Simulation summary

## rhombohedral Al3Ga2P3Sb2 (No. 160)
PBE results
unit-cell volume (hexagonal axes): 729.4 Å³
number of formula units Z: 3

## InBN2 (P-6m2)
LDA results
unit-cell volume (4 atoms): 44.12 Å³
volume per atom: 11.03 Å³

## tetragonal KNaCdTe2 (No. 119)
PET-OMat-S (machine-learned potential) results
volume of the conventional unit cell: 350.3 Å³
number of atoms in the cell: 10
volume per atom: 35.03 Å³

## tetragonal MgTaPtAu (No. 123)
PBEsol results
unit cell volume: 131.4 Å³
number of atoms in the cell: 8

## tetragonal IrPdNi2Ge2 (No. 99)
r2SCAN results
unit cell volume: 79.44 Å³
number of formula units Z: 1
volume per atom: 13.24 Å³

## trigonal SrCdO2 (No. 152)
r2SCAN results
volume of the unit cell (12 atoms): 214.8 Å³

## rhombohedral PbCrF6 (No. 148)
PBEsol results
unit cell volume (hexagonal axes): 365.5 Å³
number of atoms in the cell: 24

## orthorhombic Ag3Cu3Sn2 (No. 47)
r2SCAN results
unit cell volume: 132.0 Å³
number of atoms in the cell: 8

## hexagonal ScTc2 (No. 194)
r2SCAN results
cell volume (Z = 8): 403.0 Å³
volume per atom: 16.79 Å³

## tetragonal PbAl2ZrO6 (No. 121)
PBEsol results
volume of the conventional unit cell (Z = 2): 205.5 Å³
volume per atom: 10.28 Å³

## orthorhombic La2ZnZrO6 (No. 36)
r²SCAN+rVV10 results
cell volume V (40 atoms): 559.6 Å³

## hilgardite-4M (Ca2B5O9Cl·H2O)
r2SCAN results
volume of the conventional unit cell (Z = 4): 816.0 Å³